Computed values

Crystal  Space group  System  Functional  WF [eV]
LaZn2  Imma  (110) surface, ending in Zn over La  r2SCAN  3.1
orthorhombic La6Mg5Ga(001) surface  Cmmm, #65  terminated by half a layer of Mg over 3 La  r2SCAN  3.1
hexagonal V4ZnAlC2(11-20) surface  P-6m2, #187  film thickness 5.8 Å  r2SCAN+D3(BJ)  3.7
NiAs-type PtPb(10-10) surface  -  -  r2SCAN  4.1
NdRhIn2  Cmcm  (010) surface  r2SCAN  3.2
NbFe2C2  P-3m1  (11-1) surface  r2SCAN  3.6
hexagonal Ti6Si2B(11-20) surface  P-62m, #189  terminated by Ti over 2 Ti  r2SCAN  3.9
Nb5CrMn4  P4/mmm  (110) surface, 6.4 Å film  HSE12  4.5